crystal; space group; functional; isochore slope dP/dT at 300 K computed with a machine-learned force field [MPa/K]
IrCaSi3; I4mm, No. 107; PET-OMAD; 4.74